At the PBEsol level, Al2GaIn2As5 in Cm shows a volume of the conventional unit cell of 496.0 Å³ and a number of formula units Z of 2.
At the r2SCAN level, Ni2Nb3Si in Fd-3m shows a volume of the conventional unit cell of 1387 Å³, a number of formula units Z of 16 and a volume per atom of 14.45 Å³.
According to PET-MAD-S 1.6 (machine-learned potential), Fr6H2BrCl3 in Cm has a volume of the conventional unit cell (24 atoms) of 973.3 Å³.
At the r2SCAN level, Al2CaSe4 in P4/nbm shows a volume of the conventional unit cell (14 atoms) of 354.5 Å³ and a volume per atom of 25.32 Å³.
According to r2SCAN, GaSc2Y2N5 in C2/m has a volume of the conventional unit cell (Z = 2) of 250.0 Å³.
At the r2SCAN level, MgCdZn4O6 in P3m1 shows a volume of the conventional unit cell (Z = 1) of 149.7 Å³ and a volume per atom of 12.48 Å³.
At the r2SCAN level, SnGa2CdAs4 in I-42m shows a volume of the conventional unit cell (Z = 2) of 407.0 Å³.
According to r²SCAN+rVV10, Hg3Cd3Se2Te4 in Cm has a volume of the conventional unit cell of 780.7 Å³ and a number of formula units Z of 2.
According to PBEsol, VNbAs2Te2 in C2/c has a volume of the conventional unit cell (24 atoms) of 473.7 Å³.
According to PET-OMAD-S (machine-learned potential), PtHfSi in Pnma has a volume of the conventional unit cell (12 atoms) of 189.4 Å³ and a volume per atom of 15.78 Å³.
At the HSE06 level, AlLu3O6 in R-3 shows a volume of the conventional unit cell (hexagonal axes) of 745.8 Å³ and a number of atoms in the cell of 60.
At the r²SCAN+SOC level, NbTiGe2As2 in P4mm shows a volume of the conventional unit cell (6 atoms) of 100.7 Å³.
At the HSE06 level, Li8Mg in I4/mmm shows a volume of the conventional unit cell of 369.9 Å³ and a number of formula units Z of 2.
According to PET-OMAD-S (machine-learned potential), In3Te in Pnma has a volume of the conventional unit cell (Z = 4) of 442.8 Å³.
According to r²SCAN+rVV10, InPtGe in P4/nmm has a volume of the conventional unit cell (6 atoms) of 118.3 Å³.
At the BEEF-vdW level, IrRuSc2 in P4/mmm shows a volume of the conventional unit cell of 66.97 Å³ and a number of atoms in the cell of 4.